According to r²SCAN, RbSbO2 [C2/c] has a K/μ of 1.80, a longitudinal wave velocity of 3.18 km s⁻¹, a sound velocity vT (shear mode) of 1.80 km s⁻¹, a Debye sound velocity vD of 2.00 km s⁻¹, a TD of 215 K and a lower limit of lattice thermal conductivity of 0.49 W m-1 K-1.

At the r²SCAN level, ilmenite CdTiO3 [R-3] shows a Fröhlich α (electrons) of 3.10, a polaron binding energy for electrons of 247 meV, an effective mass of the electron polaron of 5.1 mₑ and a mean energy of the longitudinal polar phonons of 75 meV.

According to r2SCAN + spin-orbit coupling, K2TeSe3 [P21/c] has a SOC-corrected r2SCAN band gap of 1.95 eV.

At the r²SCAN level, cubic MgRuCuGa [#216] shows an ωp of 5.79 eV, an RMS Fermi velocity of 6.69 ×10⁵ m/s and a product of electrical resistivity ρ and carrier mean free path λ of 10.4 ×10⁻¹⁶ Ω m².

At the r2SCAN with HSE06 band edges level, a PtSi contact to Si(111), with interfacial Ba (remark: this method failed its lab check) shows an electron Schottky barrier of 0.52 eV and a hole Schottky barrier of 0.60 eV.

At the HSE06 + spin-orbit coupling level, holes in rhombohedral LiPF6 [#148] (remark: The holes are so heavy that they may hop rather than move in bands, which the calculation assumes) shows a maximum power factor divided by relaxation time at 300 K of 9.4 ×10¹⁰ W/(m K² s), a maximum power factor divided by relaxation time at 600 K of 7.1 ×10¹⁰ W/(m K² s) and a maximum power factor divided by relaxation time at 900 K of 5.6 ×10¹⁰ W/(m K² s).

At the r²SCAN level, tetragonal EuPd2Sn2 [#129] shows a DOS(EF) (with SOC) of 0.83 per eV per atom.

At the r²SCAN level, orthorhombic Mn2FeB2 [#65] shows a second-order elastic constant C44 of 131 GPa, a second-order elastic constant C55 of 184 GPa and a second-order elastic constant C66 of 146 GPa.

According to r²SCAN, B2SO6 [Ibam] (at 600 K) has a median mean free path Λ of thermal energy carriers of 3.6 nm, a thermal-conductivity-weighted median phonon group velocity of 4.1 km s⁻¹ and a median lifetime of the phonons responsible for heat conduction of 0.91 ps.

According to r²SCAN, a tetragonal Y2InSi2(301) slab [#127] has an E_surf of 1.08 J/m².

At the r²SCAN level, cubic ZrO2 [#225] shows a second-order elastic constant C11 of 565 GPa, a second-order elastic constant C12 of 104 GPa and a second-order elastic constant C44 of 70.4 GPa. Experiment gives it a C11 of 410 GPa (cubic, single crystal), a C12 of 110 GPa (cubic, single crystal, Y2O3-stabilised, 4-20 wt% Y2O3) and a C44 of 60 GPa (cubic, single crystal).

At the r2SCAN+rVV10 with HSE06 band edges level, the MoC(10-11) (P-6m2)/SnO(001) (P4/nmm) interface (remark: this method failed a lab check: a barrier's change between two metals on one substrate) shows an electron Schottky barrier of -0.220 eV and a hole Schottky barrier of 0.463 eV.

According to r²SCAN, rhombohedral Sc2N [#166] has a N quadrupolar coupling constant CQ (absolute value) of 0.365 MHz and a highest zero-field quadrupole resonance frequency of the N nuclei of 0.274 MHz.

According to EAM (force field), AgCuAl2 [R3m] (remark: doubtful: it relaxed to a cell whose proportions differ from the given one's by over 8%) has an elastic stiffness constant C44 of 26.72 GPa, an isotropic Poisson ratio (VRH) of 0.360, a longitudinal wave speed cL in a polycrystal of 5.136 km s⁻¹, a transverse elastic wave velocity in the polycrystal of 2.405 km s⁻¹ and a θD from the mean sound velocity of 322.0 K.

At the r2SCAN+rVV10 level, BaPu2Cl8 [P-1] shows an electron density-of-states effective mass of 14 mₑ, an effective density of states for electrons at T = 300 K of 1.3e+21 cm^-3, a splitting between the lowest CB and the next like-spin CB of 0.01 eV, an energy of the opposite-spin conduction band minimum above the CBM of 1.60 eV, an effective hole mass of 47 mₑ and a mdh* of 14 mₑ.

According to HSE06, tetragonal CaMo2O4 [#141] (+1.2% axial strain in the [100] direction) (remark: without LO-TO splitting) has a highest Γ-point phonon frequency of 598 cm⁻¹.

According to HSE06, monoclinic Ba2InUS6 [#14] has a calculated electronic band gap of 2.14 eV.

According to r2SCAN+rVV10, Ni3P(100) (I-4)/GeO2(100) (P42/mnm) has a minimum distance across the interface d_min of 1.89 Å and an interfacial dipole energy of -1.00 eV.

According to HSE06, the Te 3d5/2 core level of MnP-type ZrTe has an electron binding energy with the Fermi level taken as zero of 570.45 eV.

At the r²SCAN level, monoclinic Li2Be2S3 [#15] shows a number of electrons in occupied 3p states per S atom of 4.8 and an occupied S 3p band center relative to the valence band maximum of -2.32 eV.

According to r2SCAN+rVV10, full-Heusler Ba2AuSb has a D_calc of 7.15 g/cm^3, a decomposition energy (negative if stable) of 13 meV per atom and a cohesive energy of the solid of 3.87 eV atom⁻¹.

According to r2SCAN+rVV10, monoclinic Nb2PtSe2S4 [#12] has an orbital-resolved DOS at EF for Pt 5d (eV⁻¹ per Pt atom) of 0.10, an orbital-resolved DOS at EF for Nb 4d (eV⁻¹ per Nb atom) of 0.29, an orbital-resolved DOS at EF for Se 4p (eV⁻¹ per Se atom) of 0.078 and an orbital-resolved DOS at EF for S 3p (eV⁻¹ per S atom) of 0.054.

At the r2SCAN+rVV10 level, WMoSe3S [P-6m2] (at 300 K) shows an intragrain lattice thermal conductivity along a for a grain size of 100 nm of 26 W m-1 K-1, a phonon thermal conductivity in the b direction inside one 100 nm grain of 26 W m-1 K-1 and an intragranular κ_lat along the c axis (grain size 100 nm) of 0.43 W m-1 K-1.

According to r²SCAN, a defect pair of Ga incorporated on the Mg sublattice and Sc incorporated on the Mg sublattice in periclase (MgO) has a metastable (2+/+) level relative to the valence band maximum of 4.55 eV and a metastable (+/0) level relative to the valence band maximum of 4.10 eV.